First-principles data

Crystal  Symmetry  System  Method  Remark  Result  experimental value
NH4CN7  P2_1  -  r2SCAN+rVV10  -  E_above_hull 311 meV atom⁻¹; E_coh 4.14 eV/atom; density ρ 1.72 g/cc  -
Tc(0001) [P6_3/mmc] deposited on AgCu2PS4(010) [Pmn2_1]  -  -  r2SCAN+rVV10  this method failed a lab check: work of separation  work of interfacial separation 2.27 J m-2  -
SnPb3Te4  Pm-3m  -  SG4  -  G_VRH 28.06 GPa; isotropic Young's modulus in the Voigt–Reuss–Hill (VRH) scheme 70.17 GPa; highest zone-center phonon frequency of the computed cell 89.61 cm-1; mixing enthalpy with respect to Fm-3m PbTe and Fm-3m SnTe 5.996 meV atom⁻¹; Poisson's ratio ν_H in the Hill approximation 0.250; polycrystalline longitudinal sound velocity 3.246 km/s  -
Gd2Cu2O2TeSe  P4mm  -  DFT (r2SCAN)  -  V/N 17.8 A^3/atom  -
K2Ba2US6  C2/m  -  r2SCAN+rVV10  -  size of the Ba NMR quadrupolar coupling C_Q 45.6 MHz; highest NQR transition frequency for Ba 23.4 MHz; electric field gradient (EFG) V_zz at uranium nuclei 4.50 ×10²¹ V/m²; U-site field-gradient asymmetry parameter 0.39  -
SrTiO3(100) [Pm-3m] on top of InN(10-10) [P6_3mc]  -  -  r2SCAN+rVV10 with HSE06 band edges  -  VBM of SrTiO3 relative to InN -0.76 eV; CBM of SrTiO3 relative to InN 1.89 eV  -
3C-carborundum  F-43m  C-site P (PC)  r2SCAN with HSE06 band edges  further charges may be stable  (+/0) level's depth below the conduction band minimum 0.04 eV  SiC (6H, P63mc): defect level below the conduction band = 85 meV (for P, donor, one of two levels)
dolomite-type MgSn(BO3)2  -  Mg-site Li (LiMg), in the growth environment that most promotes this defect  r2SCAN with HSE06 band edges  further charges may be stable  defect formation energy at the valence band maximum (q = 0) 2.19 eV; defect formation energy at the valence band maximum (q = -1) 3.66 eV  -